First-principles data

| Formula | Symmetry | Functional | Result |
|---|---|---|---|
| MgCuAgZn | F-43m, no. 216 | DFT-r2SCAN | energy above the ground-state hull 84 meV per atom; cohesive energy 2.57 eV atom⁻¹; density of states at the Fermi level 0.26 per eV per atom; bare Sommerfeld coefficient 2.44 mJ/(mol K²); mass density 7.17 g cm⁻³ |
| U3Ru4Al12 | P6_3/mmc, no. 194 | DFT-r2SCAN | energy above the ground-state hull 8 meV per atom; cohesive energy 5.02 eV atom⁻¹; density of states at the Fermi level 0.47 per eV per atom; bare Sommerfeld coefficient 21.1 mJ/(mol K²); mass density 7.54 g cm⁻³; energy of formation including the spin-orbit interaction -0.574 eV atom⁻¹ |